Simulation summary

r²SCAN run on tetragonal ZrRhCu₂ (#119) finished: reflectance (λ = 450 nm) = 55 %, reflectance (λ = 550 nm) = 57 %, reflectance (λ = 633 nm) = 55 %, reflectance (λ = 650 nm) = 55 %
r²SCAN run on trigonal Sc₃GaCN (#164) finished: reflectance (λ = 450 nm) = 34 %, reflectance (λ = 550 nm) = 49 %, reflectance (λ = 633 nm) = 51 %, reflectance (λ = 650 nm) = 52 %
r²SCAN run on tetragonal ScCu₂Zn₂ (#139) finished: reflectance (λ = 450 nm) = 46 %, reflectance (λ = 550 nm) = 56 %, reflectance (λ = 633 nm) = 71 %, reflectance (λ = 650 nm) = 73 %
r²SCAN run on Au6Sn2Ge (C2/m) finished: reflectance (λ = 450 nm) = 68 %, reflectance (λ = 550 nm) = 71 %, reflectance (λ = 633 nm) = 73 %, reflectance (λ = 650 nm) = 73 %
r²SCAN run on cubic ordered Zr₀.₅Ti₀.₅W₂ (#216) finished: reflectance (λ = 450 nm) = 56 %, reflectance (λ = 550 nm) = 59 %, reflectance (λ = 633 nm) = 60 %, reflectance (λ = 650 nm) = 59 %
r²SCAN run on orthorhombic Mg₄Sn₃ (#71) finished: reflectance (λ = 450 nm) = 78 %, reflectance (λ = 550 nm) = 75 %, reflectance (λ = 633 nm) = 68 %, reflectance (λ = 650 nm) = 68 %
r2SCAN+rVV10 run on tetragonal Sr₂AgAu₄Sb₃ (#115) finished: reflectance (λ = 450 nm) = 49 %, reflectance (λ = 550 nm) = 49 %, reflectance (λ = 633 nm) = 47 %, reflectance (λ = 650 nm) = 46 %
r²SCAN run on tetragonal Nb₂VIn (#123) finished: reflectance (λ = 450 nm) = 59 %, reflectance (λ = 550 nm) = 56 %, reflectance (λ = 633 nm) = 57 %, reflectance (λ = 650 nm) = 57 %
r²SCAN run on tetragonal BaHgIn₃ (#107) finished: reflectance (λ = 450 nm) = 62 %, reflectance (λ = 550 nm) = 57 %, reflectance (λ = 633 nm) = 57 %, reflectance (λ = 650 nm) = 58 %
r²SCAN run on triclinic Au₅In₂Ga (#1) finished: reflectance (λ = 450 nm) = 74 %, reflectance (λ = 550 nm) = 75 %, reflectance (λ = 633 nm) = 77 %, reflectance (λ = 650 nm) = 76 %
r²SCAN run on orthorhombic Sc₆Rh₂Zn (#71) finished: reflectance (λ = 450 nm) = 50 %, reflectance (λ = 550 nm) = 54 %, reflectance (λ = 633 nm) = 57 %, reflectance (λ = 650 nm) = 57 %
r²SCAN run on orthorhombic Zr₅Ga₆ (#65) finished: reflectance (λ = 450 nm) = 43 %, reflectance (λ = 550 nm) = 44 %, reflectance (λ = 633 nm) = 48 %, reflectance (λ = 650 nm) = 49 %